* K$_2$TlGdI$_6$ (C2, monoclinic): r2SCAN+rVV10 saturation magnetisation μ_0M_s 0.18 T
* Pd$_3$Pt$_{12}$Zn (P4/mmm, tetragonal): r2SCAN meta-GGA saturation magnetisation μ_0M_s 0.081 T, Fermi-level spin polarization -15 %
* TiV$_6$Al (Amm2, orthorhombic): r2SCAN meta-GGA saturation magnetisation μ_0M_s 0.080 T, Fermi-level spin polarization 33 %
* Ca6EuO(PO4)4 (R-3m): r2SCAN meta-GGA saturation magnetisation μ_0M_s 0.23 T
* CoRuSe4 (P21/c): r2SCAN meta-GGA saturation magnetisation μ_0M_s 0.11 T, Fermi-level spin polarization 97 %
* Y8Bi3Sb3 (C2): r2SCAN+rVV10 saturation magnetisation μ_0M_s 0.16 T, Fermi-level spin polarization -11 %
* CrCo$_2$Ni (R$\bar{3}$m, rhombohedral): r2SCAN meta-GGA saturation magnetisation μ_0M_s 0.016 T, Fermi-level spin polarization -73 %
* Co$_2$Ni$_3$ (Fdd2, orthorhombic): r2SCAN meta-GGA saturation magnetisation μ_0M_s 1.29 T, Fermi-level spin polarization -73 % [measured: Ni0.6Co0.4 (alloy, fcc, Fm-3m): saturation magnetisation = 1.16 T]
* C$_{10}$H$_{10}$Br$_6$CuN$_2$ (P$\bar{1}$, triclinic): r2SCAN+rVV10 saturation magnetisation μ_0M_s 0.027 T
* RbScPuCl6 (P-31c): r2SCAN+rVV10 saturation magnetisation μ_0M_s 0.24 T
* YHf$_2$Ni$_9$ (R$\bar{3}$m, rhombohedral): r2SCAN meta-GGA saturation magnetisation μ_0M_s 0.047 T, Fermi-level spin polarization -48 %
* YSc$_2$S (R3m, rhombohedral): r2SCAN meta-GGA saturation magnetisation μ_0M_s 0.13 T, Fermi-level spin polarization 45 %
* ScZr$_2$Ge$_2$ (P4/mbm, tetragonal): r2SCAN meta-GGA saturation magnetisation μ_0M_s 0.10 T, Fermi-level spin polarization 24 %
* PbPaCl$_6$ (C2/m, monoclinic): r2SCAN+rVV10 saturation magnetisation μ_0M_s 0.047 T
* Rb$_2$U$_3$Se$_8$ (C2/m, monoclinic): r2SCAN+rVV10 saturation magnetisation μ_0M_s 0.050 T
* Fe$_2$Co$_2$Ni (I4/mmm, tetragonal): r2SCAN meta-GGA saturation magnetisation μ_0M_s 2.15 T, Fermi-level spin polarization -58 %